Calculated properties

When tetragonal Br5Cs2SU (space group I4mm, tetragonal) is calculated with r²SCAN+U, the electron density of states mass is 10 m_e, the effective density of conduction states at 300 K is 8.4e+20 per cm³, the distance to the next conduction band of its spin is 0.00 eV, the hole mass is 4.0 m_e, the hole density of states mass is 6.6 m_e and the effective density of valence states at 300 K is 4.3e+20 per cm³.

We ran r2SCAN on orthorhombic strontium erbium copper sulfide SrErCuS3 (space group Cmcm, orthorhombic) and found that its electron density of states mass is 0.67 m_e, its effective density of conduction states at 300 K is 1.4e+19 per cm³, its distance to the next conduction band is 0.48 eV, its hole mass is 1.0 m_e, its hole density of states mass is 1.2 m_e and its effective density of valence states at 300 K is 3.3e+19 per cm³.

When monoclinic rubidium cerium erbium sulfide Rb3CeEr2S6 (space group C2/m, monoclinic) is calculated with r²SCAN+rVV10, the electron density of states mass is 1.3 m_e, the effective density of conduction states at 300 K is 3.6e+19 per cm³, the distance to the next conduction band of its spin is 0.01 eV, the hole density of states mass is 23 m_e, the effective density of valence states at 300 K is 2.7e+21 per cm³ and the distance to the next valence band of its spin is 1.97 eV.

We ran r2SCAN on Ba2Be2O(BO3)2 (space group P-6c2) and found that its electron density of states mass is 0.56 m_e, its effective density of conduction states at 300 K is 1e+19 per cm³, its distance to the next conduction band is 0.39 eV, its hole mass is 15 m_e, its hole density of states mass is 17 m_e and its effective density of valence states at 300 K is 1.8e+21 per cm³.

When monoclinic C2H8Co3O10S2 (space group P2_1/c, monoclinic) is calculated with r²SCAN+rVV10, the electron density of states mass is 14 m_e, the effective density of conduction states at 300 K is 1.4e+21 per cm³, the distance to the next conduction band of its spin is 0.09 eV, the hole mass is 18 m_e, the hole density of states mass is 12 m_e and the effective density of valence states at 300 K is 9.9e+20 per cm³.

We ran r²SCAN+rVV10 on rhombohedral lithium copper tin chloride LiCuSn2Cl6 (space group R3, rhombohedral) and found that its electron density of states mass is 0.77 m_e, its effective density of conduction states at 300 K is 1.7e+19 per cm³, its distance to the next conduction band is 0.81 eV, its hole mass is 11 m_e, its hole density of states mass is 22 m_e and its effective density of valence states at 300 K is 2.5e+21 per cm³.

When rhombohedral lanthanum magnesium zirconium oxide La2MgZrO6 (space group R-3, rhombohedral) is calculated with r2SCAN, the electron density of states mass is 6.5 m_e, the effective density of conduction states at 300 K is 4.2e+20 per cm³, the distance to the next conduction band is 0.12 eV, the hole mass is 1.9 m_e, the hole density of states mass is 2.1 m_e and the effective density of valence states at 300 K is 7.8e+19 per cm³.

When monoclinic Mn4O12P3 (space group Cc, monoclinic) is calculated with r²SCAN+U, the electron density of states mass is 2.3 m_e, the effective density of conduction states at 300 K is 8.9e+19 per cm³, the distance to the next conduction band of its spin is 0.12 eV, the distance to the conduction bottom of the other spin is 2.61 eV, the hole mass is 5.4 m_e and the hole density of states mass is 6.4 m_e.